First-principles data

Compound	Symmetry	Functional	ΔE_RPA relative to the competing phase mixture [meV/atom]
ZrSrTeO6	No. 149	the RPA on the rivals' mixture (on r2SCAN's orbitals)	34